Task: estimate the LDA result for rock salt EuSe.
Answer: unit-cell volume 204.7 Å³, number of formula units Z 4 and volume per atom 25.59 Å³

Q: What does HSE06 give for Al8CuLi7O16 [R-3m, no. 166]?
A: The unit cell volume (hexagonal axes, 96 atoms) is 773.8 Å³.

Q: What does r2SCAN give for AlEuLiF6 [P-31c, no. 163]?
A: The unit cell volume is 230.0 Å³ and the number of atoms in the cell is 18.

Q: What does r2SCAN give for CuAlO5As [P2_1/c, no. 14]?
A: The unit-cell volume (Z = 4) is 415.4 Å³.

Q: What does MACE-MPA-0 (machine-learned potential) give for MgO [Fm-3m]?
A: The volume of the unit cell is 77.12 Å³ and the number of formula units Z is 4.

Q: What does PET-OMat-S (machine-learned potential) give for ordered In0.125Ga0.375Al0.5N [R3m, no. 160]?
A: The unit cell volume (hexagonal axes, 48 atoms) is 561.0 Å³.

Task: estimate the PBE result for TiNbO4 [Cmmm].
Answer: unit-cell volume (12 atoms) 136.1 Å³

Q: What does PET-MAD-S 1.6 (machine-learned potential) give for PdK2C2 [P-3m1, no. 164]?
A: The conventional cell volume (5 atoms) is 118.8 Å³.

Task: estimate the MACE-MPA-0+D3(BJ) (machine-learned potential) result for In2PAs [Pmn2_1, no. 31].
Answer: unit cell volume 436.2 Å³ and number of formula units Z 4

Task: estimate the r2SCAN+rVV10 result for CdAsP [Pna2_1, no. 33].
Answer: cell volume 299.0 Å³ and number of atoms in the cell 12

Q: What does GFN1-xTB (tight binding) give for ordered AlP0.75As0.25 [Cm, no. 8]?
A: The unit cell volume (16 atoms) is 342.9 Å³ and the volume per atom is 21.43 Å³.

Q: What does r2SCAN+rVV10 give for Ba5P3Cl [P6_3/mcm, no. 193]?
A: The conventional cell volume (Z = 2) is 577.1 Å³ and the volume per atom is 32.06 Å³.